First-principles data

compound  symmetry  functional  result
Y2CAt2  R-3m, No. 166  r2SCAN+rVV10  barrier height for layer gliding 1.04 meV Å⁻²
Cd2OCl2  P-3m1, No. 164  r2SCAN+rVV10  barrier height for layer gliding 1.07 meV Å⁻²; sliding energy barrier (higher value if there are two interlayer gaps) 1.07 meV Å⁻²